## Ag3 Bi3 Np1 S8 (R$\bar{3}$m)
DFT-r2SCAN results
μ$_{0M}$: 0.099 T

## Fe3 Ni4 Pd1 (Pmma)
DFT-r2SCAN results
μ$_{0M}$: 1.50 T
spin polarization at the Fermi level: -41 %

## Cr1 Rh1 V2 (P4/mmm)
DFT-r2SCAN results
μ$_{0M}$: 0.23 T
spin polarization at the Fermi level: 79 %

## Ba3 Fe2 O8 Sc1 (P2/c)
r2SCAN+U results
μ$_{0M}$: 0.48 T
spin polarization at the Fermi level: 100 %